DFT results

Crystal; Symmetry; Case; Theory; Remark; Result
Mo3Fe; Pm-3n; (111) surface; DFT (PBEsol); -; workfunction 4.21 eV
HgPaCl4; No. 74; -; r2SCAN+rVV10 shifted to the HSE06 gap; -; "refractive index na at 589 nm 1.91; refractive index nb at 589 nm 1.94; refractive index nc at 589 nm 1.87"
Mg9In2Al; No. 123; -; r2SCAN meta-GGA; -; "electric field gradient Vzz at Al -0.13 ×10²¹ V/m²; EFG asymmetry parameter η at the Al site 0.00; magnitude of the Al quadrupole coupling constant 0.471 MHz; highest nuclear quadrupole resonance frequency of aluminum 0.141 MHz"
MnNi6Cu; Fm-3m; -; r2SCAN meta-GGA; -; total magnetic moment per atom 0.91 Bohr magnetons per atom
BaBe(PO4)F; No. 9; -; r2SCAN meta-GGA; -; "Ba phonon band center 89 cm-1; Be phonon band center 697 cm-1; P phonon band center 652 cm-1; O phonon band center 526 cm-1; F phonon band center 284 cm-1"
BiThNTe2; P4/nmm; -; r2SCAN+rVV10; -; "in-plane (ab) hole effective mass 0.55 m0; hole effective mass along [001] 9.6 m0"
La2NiHfO6; No. 14; -; r2SCAN+U+rVV10; -; total magnetic moment per atom 0.00 Bohr magnetons per atom
HoCuGe; No. 186; -; r2SCAN meta-GGA; -; "Ho 5d partial density of states at the Fermi level per eV per Ho atom 0.24; Cu 3d partial density of states at the Fermi level per eV per Cu atom 0.052; Ge 4s partial density of states at the Fermi level per eV per Ge atom 0.003; Ge 4p partial density of states at the Fermi level per eV per Ge atom 0.074"
dysprosium iodate (Dy(IO3)3); No. 14; V(O), 4e site (0.22, 0.21, 0.82); HSE06 hybrid DFT; "further charges may be stable; 4f levels left out"; "(2+/+) double donor level above the valence band 1.74 eV; (2+/+) double donor level below the conduction band 3.16 eV; (+/0) donor level above the valence band 2.06 eV; (+/0) donor level below the conduction band 2.85 eV"
Pd2AgBi; No. 225; -; r2SCAN meta-GGA; -; N(EF) 0.34 per eV per atom
Ga3AlN2As2; Cm; (010) surface, 5.3 Å film; HISS+SOC; doubtful: this k-mesh is coarse for a metal; valence band maximum below the vacuum level 5.70 eV
InVSe2; No. 8; -; r2SCAN+rVV10; -; "energy above the hull (EAH) 126 meV/atom; E_coh 3.98 eV/atom; density 5.73 g/cc"